First-principles data

Mn<sub>2</sub>InO<sub>5</sub> (space group Pbam) / r2SCAN+U shifted to the HSE06 gap / static refractive index n(0): 2.29 / electronic dielectric constant: 5.22 / optical constant n at 589 nm: 2.38 / static electronic birefringence: 0.161 / birefringence at 589 nm: 0.182 / constringence: 17
Rb<sub>4</sub>La<sub>3</sub>PuSe<sub>8</sub> (space group R-3m) / r2SCAN+rVV10 shifted to the HSE06 gap / static refractive index n(0): 2.13 / electronic dielectric constant: 4.53 / optical constant n at 589 nm: 2.22 / static electronic birefringence: 0.120 / birefringence at 589 nm: 0.152 / lowest photon energy with direct absorption coefficient α<sub>dir</sub> ≥ 1 μm⁻¹: 2.79 eV
Ba<sub>2</sub>V<sub>2</sub>Te<sub>2</sub>O<sub>11</sub> (space group P2<sub>1</sub>/m) / r2SCAN shifted to the HSE06 gap / static refractive index n(0): 1.98 / electronic dielectric constant: 3.92 / optical constant n at 589 nm: 2.03 / static electronic birefringence: 0.087 / birefringence at 589 nm: 0.099 / constringence: 27
Ba<sub>2</sub>NiF<sub>6</sub> (space group Cmce) / r2SCAN+U shifted to the HSE06 gap / static refractive index n(0): 1.51 / electronic dielectric constant: 2.28 / optical constant n at 589 nm: 1.52 / static electronic birefringence: 0.008 / birefringence at 589 nm: 0.008 / constringence: 74
K<sub>4</sub>La<sub>3</sub>InO<sub>8</sub> (space group R-3m) / r2SCAN shifted to the HSE06 gap / static refractive index n(0): 1.86 / electronic dielectric constant: 3.46 / optical constant n at 589 nm: 1.90 / static electronic birefringence: 0.095 / birefringence at 589 nm: 0.106 / constringence: 31
tetralithium silicate (Li<sub>4</sub>SiO<sub>4</sub>) (space group Cmcm) / r2SCAN shifted to the HSE06 gap / static refractive index n(0): 1.59 / electronic dielectric constant: 2.53 / optical constant n at 589 nm: 1.60 / static electronic birefringence: 0.025 / birefringence at 589 nm: 0.026 / constringence: 74 [measured: Li4SiO4 (orthorhombic): refractive index = 1.6 (at 589 nm, single value)]
Tl<sub>3</sub>Bi<sub>2</sub>Cl<sub>9</sub> (space group P321) / r2SCAN shifted to the HSE06 gap with spin–orbit coupling / static refractive index n(0): 2.10 / electronic dielectric constant: 4.43 / optical constant n at 589 nm: 2.23 / static electronic birefringence: 0.005 / birefringence at 589 nm: 0.009 / constringence: 10
Sr<sub>3</sub>SnBr<sub>8</sub> (space group C222) / r2SCAN+rVV10 shifted to the HSE06 gap / static refractive index n(0): 1.82 / electronic dielectric constant: 3.30 / optical constant n at 589 nm: 1.87 / static electronic birefringence: 0.031 / birefringence at 589 nm: 0.035 / constringence: 20
C<sub>14</sub>H<sub>13</sub>CuN<sub>5</sub>O<sub>2</sub> (space group P-1) / r2SCAN+rVV10 shifted to the HSE06 gap / static refractive index n(0): 1.86 / electronic dielectric constant: 3.45 / optical constant n at 589 nm: 1.93 / static electronic birefringence: 0.390 / birefringence at 589 nm: 0.447 / constringence: 15
Rb<sub>2</sub>Tl<sub>2</sub>Se<sub>2</sub>S (space group C2/m) / r2SCAN+rVV10 shifted to the HSE06 gap / static refractive index n(0): 3.58 / electronic dielectric constant: 12.8 / static electronic birefringence: 2.821 / birefringence at 589 nm: 3.359 / lowest photon energy with direct absorption coefficient α<sub>dir</sub> ≥ 1 μm⁻¹: 0.65 eV / calculated absorption onset relative to the band gap: 0.18 eV
MgIn<sub>2</sub>SnO<sub>6</sub> (space group R3) / r2SCAN shifted to the HSE06 gap / static refractive index n(0): 1.93 / electronic dielectric constant: 3.74 / optical constant n at 589 nm: 1.98 / static electronic birefringence: 0.042 / birefringence at 589 nm: 0.044 / constringence: 29
Li<sub>2</sub>HfTiRh<sub>2</sub>Ge<sub>2</sub> (space group P-4m2) / r2SCAN shifted to the HSE06 gap / static refractive index n(0): 4.00 / electronic dielectric constant: 16.0 / optical constant n at 589 nm: 5.11 / static electronic birefringence: 0.012 / birefringence at 589 nm: 0.113 / lowest photon energy with direct absorption coefficient α<sub>dir</sub> ≥ 1 μm⁻¹: 2.21 eV
CsCl<sub>5</sub> (space group C2/m) / r2SCAN+rVV10 shifted to the HSE06 gap / static refractive index n(0): 2.00 / electronic dielectric constant: 4.02 / optical constant n at 589 nm: 2.13 / static electronic birefringence: 0.760 / birefringence at 589 nm: 0.960 / constringence: 10
RbGaSi3O8 (space group P-1) / r2SCAN shifted to the HSE06 gap / static refractive index n(0): 1.53 / electronic dielectric constant: 2.35 / optical constant n at 589 nm: 1.54 / static electronic birefringence: 0.005 / birefringence at 589 nm: 0.005 / constringence: 78
Cs<sub>2</sub>KTl<sub>3</sub>Cl<sub>6</sub> (space group C2/m) / r2SCAN+rVV10 shifted to the HSE06 gap / static refractive index n(0): 1.83 / electronic dielectric constant: 3.35 / optical constant n at 589 nm: 1.88 / static electronic birefringence: 0.035 / birefringence at 589 nm: 0.038 / constringence: 26
Ti<sub>2</sub>TaO<sub>6</sub> (space group C2/m) / r2SCAN+U shifted to the HSE06 gap / static refractive index n(0): 2.67 / electronic dielectric constant: 7.13 / static electronic birefringence: 0.665 / birefringence at 589 nm: 0.847 / lowest photon energy with direct absorption coefficient α<sub>dir</sub> ≥ 1 μm⁻¹: 1.47 eV